First-principles data

formula	symmetry	theory	volume [Å³/atom]
L12 NbRu₃	-	PBEsol	14.3
Hg2GeSiSb4	I-4	HSE06	30.8
Ca₂AlNbO₆	C2/m	r²SCAN	11.1
Mo3CrRh11Pt	Amm2	PBEsol	13.7